Calculated properties

1. CrRhTe₄ (P2/m): r2SCAN+rVV10 volume scaling exponent of the magnetic moment 0.35, bulk modulus B 45.3 GPa
2. TiTa2Fe8Al (P3m1): DFT (r2SCAN) volume scaling exponent of the magnetic moment 1.44, bulk modulus B 164 GPa
3. VMnAs₂ (Pnnm): DFT (r2SCAN) volume scaling exponent of the magnetic moment 1.21, bulk modulus B 78.0 GPa
4. Ba3YIr2O9 (P63/mmc): DFT (r2SCAN) volume scaling exponent of the magnetic moment 1.55, bulk modulus B 133 GPa
5. CeRh2Si (Cmcm): DFT (r2SCAN) volume scaling exponent of the magnetic moment 1.62, bulk modulus B 137 GPa
6. La₇Fe₄C₉ (C2/m): DFT (r2SCAN) volume scaling exponent of the magnetic moment 3.56, bulk modulus B 92.1 GPa
7. V₂MoCr (R3̄m): DFT (r2SCAN) volume scaling exponent of the magnetic moment 9.01, bulk modulus B 144 GPa
8. La3Ag2In4 (C2/m): DFT (r2SCAN) volume scaling exponent of the magnetic moment -0.02, bulk modulus B 57.0 GPa
9. V₄CrCo (P4/mmm): DFT (r2SCAN) volume scaling exponent of the magnetic moment 6.45, bulk modulus B 168 GPa
10. Ag₂Cr₂PS₆ (C2/m): DFT (r2SCAN) volume scaling exponent of the magnetic moment 0.13, bulk modulus B 18.8 GPa
11. HfFe₅B₂ (Immm): DFT (r2SCAN) volume scaling exponent of the magnetic moment 0.84, bulk modulus B 206 GPa
12. FeCo₄ (I4/m): DFT (r2SCAN) volume scaling exponent of the magnetic moment 0.43, bulk modulus B 201 GPa
13. Sc₃Mg₂Co (Cmmm): DFT (r2SCAN) volume scaling exponent of the magnetic moment 2.38, bulk modulus B 50.3 GPa
14. Fe₃Co (P2₁/m): DFT (r2SCAN) volume scaling exponent of the magnetic moment 0.47, bulk modulus B 192 GPa
15. Ti11Se4 (C2/m): DFT (r2SCAN) volume scaling exponent of the magnetic moment 5.60, bulk modulus B 123 GPa
16. Fe5Ni2Ir (I4/mmm): DFT (r2SCAN) volume scaling exponent of the magnetic moment 0.57, bulk modulus B 191 GPa
17. Ti₂VAg (P4/mmm): DFT (r2SCAN) volume scaling exponent of the magnetic moment 2.88, bulk modulus B 113 GPa
18. Sr₃RhN₃ (P6₃/m): DFT (r2SCAN) volume scaling exponent of the magnetic moment 0.81, bulk modulus B 70.5 GPa
19. Y₂CoNi₃Ge₄ (P4̄m2): DFT (r2SCAN) volume scaling exponent of the magnetic moment 1.57, bulk modulus B 130 GPa
20. ErMn₆Sn₆ (P6/mmm): DFT (r2SCAN) (remark: 4f moments left out) volume scaling exponent of the magnetic moment 0.91, bulk modulus B 63.7 GPa
21. CrV₂Se₂S₄ (Pc): r2SCAN+rVV10 volume scaling exponent of the magnetic moment 0.82, bulk modulus B 35.0 GPa
22. ordered Ba₁.₅Sr₀.₅Au (C2/m): r2SCAN+rVV10 volume scaling exponent of the magnetic moment -2.69, bulk modulus B 13.2 GPa
23. ZrMnNi₄ (F4̄3m): DFT (r2SCAN) volume scaling exponent of the magnetic moment 0.50, bulk modulus B 181 GPa
24. Ti2Ni3Rh3 (Pmmm): DFT (r2SCAN) volume scaling exponent of the magnetic moment 2.05, bulk modulus B 223 GPa
25. Ca₃Cr₃N₅ (P1̄): DFT (r2SCAN) volume scaling exponent of the magnetic moment 1.11, bulk modulus B 111 GPa
26. LiSmEu₂O₄ (Pnma): DFT (r2SCAN) (remark: 4f moments left out) volume scaling exponent of the magnetic moment 0.02, bulk modulus B 101 GPa
27. Zr₂TiAl (P4/mmm): DFT (r2SCAN) volume scaling exponent of the magnetic moment 7.38, bulk modulus B 90.8 GPa
28. Co₇Ge (Pmm2): DFT (r2SCAN) volume scaling exponent of the magnetic moment 0.68, bulk modulus B 204 GPa
29. TiFeCo₄ (F4̄3m): DFT (r2SCAN) volume scaling exponent of the magnetic moment 0.78, bulk modulus B 187 GPa
30. La₂ScRh₄Sb₃ (P4̄m2): DFT (r2SCAN) volume scaling exponent of the magnetic moment 4.04, bulk modulus B 116 GPa
31. ZrCoRu₂B (P4/mmm): DFT (r2SCAN) volume scaling exponent of the magnetic moment 2.46, bulk modulus B 223 GPa
32. Ni₆SnTe₂ (I4mm): DFT (r2SCAN) volume scaling exponent of the magnetic moment 8.02, bulk modulus B 120 GPa